Simulation summary

Calculations on the platinum antimonide Pt2Sb (space group Cmc21) with DFT (r2SCAN) yield an elastic stiffness constant C11 of 209 GPa, an elastic stiffness constant C12 of 162 GPa, an elastic stiffness constant C13 of 130 GPa, an elastic stiffness constant C22 of 192 GPa, an elastic stiffness constant C23 of 128 GPa and an elastic stiffness constant C33 of 301 GPa.